ordered Mg<sub>0.5</sub>Zn<sub>0.5</sub>Al [I4/mmm, tetragonal] by r2SCAN -> N(E<sub>F</sub>) 0.34 per eV per atom
C<sub>6</sub>H<sub>10</sub>Cl<sub>6</sub>N<sub>4</sub>Sn [P2<sub>1</sub>/c, monoclinic] by r2SCAN+rVV10 -> occupation n_2p per N atom 3.6, barycentre of the filled part of the N 2p band referenced to the valence band edge E<sub>v</sub> -6.35 eV, occupation n_1s per H atom 0.6, barycentre of the filled part of the H 1s band referenced to the valence band edge E<sub>v</sub> -6.98 eV, occupation n_3p per Cl atom 5.5, barycentre of the filled part of the Cl 3p band referenced to the valence band edge E<sub>v</sub> -1.42 eV
F8 Hg1 Pb2 Sr1 [Pmmm, orthorhombic] by r2SCAN -> nearest-neighbour Hg–F distance 2.41 Å, nearest-neighbour Sr–F distance 2.50 Å, nearest-neighbour Pb–F distance 2.51 Å
Bi2 Ho6 Mn1 [P-62m, hexagonal] by r2SCAN+rVV10 -> ρλ figure of merit along the worst transport axis 93.7 ×10⁻¹⁶ Ω m², transport spin polarization 52 %
Ca2 Li1 O6 Pu1 [P2<sub>1</sub>/c, monoclinic] by r2SCAN+U -> on-site magnetic moment m_Pu 1.22 Bohr magnetons
Cu4 Pd1 [P4<sub>2</sub>/m, tetragonal] by r2SCAN -> ρλ figure of merit along the worst transport axis 10.9 ×10⁻¹⁶ Ω m²
ordered LaSe<sub>0.5</sub>S<sub>0.5</sub> [P4/mmm, tetragonal], Cl substitutional on S (ClS), substitution level 1/8 by PET-MAD-S 1.6 (machine-learned potential) -> substitution energy E<sub>sub</sub> 1.13 eV
Li2 Nb1 O6 Ta1 [R3, rhombohedral], Ti substitutional on Nb (TiNb) by r2SCAN with HSE06 band edges -> (3+/2+) level relative to the valence band maximum 1.00 eV, (3+/2+) level's depth below the conduction band minimum 4.10 eV
Cu2 F6 Mg1 [Pnnm, orthorhombic] by HSE06 -> calculated band gap E<sub>g</sub> 4.84 eV
AgGaTe<sub>2</sub>(101)/LiBr(100) interface by r2SCAN+rVV10 -> work of separation 0.173 J m-2, minimum interfacial distance 3.09 Å, interface dipole (ID) 0.341 eV
As4 La5 Te1 [C2/m, monoclinic] by r2SCAN+rVV10 -> incompressibility 70 GPa
RbK2CoV2O8 [C2/m] by r2SCAN+rVV10 -> crystal density 3.71 g/cm^3, signed distance to the hull of all other phases (positive above) 38 meV atom⁻¹, atomisation energy per atom 5.16 eV per atom
Cu2 Pd5 Sb1 [Fmmm, orthorhombic], Pb substitutional on Sb (PbSb), substitution level 1/4 by r2SCAN -> substitution energy E<sub>sub</sub> 0.76 eV
Ga5 In1 Sb6 [P3m1, trigonal] by PBEsol -> single-crystal elastic constant C44 22.01 GPa, polycrystalline Poisson's ratio ν (Hill average) 0.264, Vickers hardness predicted by an empirical model 4.182 GPa, longitudinal wave velocity of the polycrystalline aggregate 3.929 km s⁻¹, transverse sound velocity v<sub>t</sub> of the polycrystalline aggregate 2.225 km s⁻¹, θ<sub>D</sub> from the mean sound velocity 238.3 K
Al1 In2 Se4 [I-42m, tetragonal] by r2SCAN+rVV10 -> CIE L* 53, redness (a*) 2, CIELAB b* (+ yellow, − blue) -6, colour coordinate C* (CIELAB) 6
EuCuScSe2S [Cmcm] by r2SCAN shifted to the HSE06 gap -> refractive index n<sub>a</sub> at 589 nm 2.75, n<sub>b</sub>(589 nm) 2.94, RI at 589 nm (along c) 3.01
Ni3Bi2Se2 [C2/m] by r2SCAN -> nearest-neighbour Ni–Se distance 2.29 Å, nearest-neighbour Ni–Bi distance 2.74 Å
Ca(OH)2 [P-3m1] by optB86b-vdW -> crystal density 2.31 g/cm^3, signed distance to the hull of all other phases (positive above) -38 meV atom⁻¹ [experiment: density = 2.2 g/cm³ (hexagonal)]
AgCoF4 [Cmmm] by r2SCAN+U -> ΔE<sub>hull</sub> 27 meV atom⁻¹, crystal density 4.86 g/cm^3
Ca1 F8 Hf1 Li2 [I-4, tetragonal] by HSE06 -> calculated E<sub>g</sub> (direct) 9.52 eV
Ir1 Nd1 Si3 [I4mm, tetragonal], hole carriers by HSE06 -> Seebeck coefficient S at T = 900 K and doping concentration 1e+18 cm⁻³ 8 μV K⁻¹, Seebeck coefficient S at T = 900 K and doping concentration 1e+19 cm⁻³ 8 μV K⁻¹, Seebeck coefficient S at T = 900 K and doping concentration 1e+20 cm⁻³ 8 μV K⁻¹, Seebeck coefficient S at T = 900 K and doping concentration 1e+21 cm⁻³ 7 μV K⁻¹
Ba3Ag2Al9 [Immm] by r2SCAN (remark: metallic, and in good metals electrons carry most of the heat) -> K/μ 1.46, longitudinal speed of sound 4.73 km s⁻¹, shear sound velocity 2.83 km s⁻¹, average sound velocity 3.13 km s⁻¹, Debye temperature θ<sub>D</sub> 325 K, theoretical minimum κ<sub>L</sub> 0.70 W/(m K)
Cl6 K2 Ta1 [Fm-3m, cubic] by r2SCAN with spin–orbit coupling -> magnetocrystalline anisotropy K -3.53 MJ/m³, magnetocrystalline energy -5.2 meV per magnetic atom
thiospinel CuRh<sub>2</sub>S<sub>4</sub> by r2SCAN -> superconducting critical temperature T<sub>c</sub> at μ* = 0.10 4.4 K, superconducting critical temperature T<sub>c</sub> at μ* = 0.16 2.0 K